Compound & Symmetry & Case & Method & Result \\
\hline
MnPb₂NaCl₈ & P2/m, #10 & - & r2SCAN+U+rVV10 & ħω_p 1.47 eV; root-mean-square Fermi velocity 3.44 ×10⁵ m/s; product of resistivity and mean free path 79.5 ×10⁻¹⁶ Ω m²; minimum plasma energy ħω_p 0.44 eV; max. plasma freq. 2.17 eV; product of bulk resistivity and mean free path (ρ0λ) along the optimal axis 38.1 ×10⁻¹⁶ Ω m² \\
Hf3SiO8 & I-42m & interstitial O & r2SCAN with HSE06 band edges & (2+/+) level relative to the valence band maximum 0.22 eV; (2+/+) level's depth below the conduction band minimum 6.10 eV; (+/0) level relative to the valence band maximum 1.09 eV; (+/0) level's depth below the conduction band minimum 5.22 eV; (0/2-) level relative to the valence band maximum 2.48 eV; (0/2-) level's depth below the conduction band minimum 3.84 eV \\
ScCdS₂ & R-3m, #166 & - & HSE06 & cell volume per atom 20.7 Å³ per atom \\
AlInZnTe₂Se₂ & P1, #1 & absolute temperature 300 K & r2SCAN+rVV10 & κL 5.2 W m-1 K-1; κL (isotopically pure) 5.3 W m-1 K-1; lattice thermal conductivity at a grain size of 100 nm 2.7 W m-1 K-1; lattice contribution to the thermal diffusivity 3.8 mm²/s; volumetric specific heat at constant volume 1.37 MJ/(m³ K); heat-capacity-weighted anharmonic linewidth (% of frequency) 0.95 \\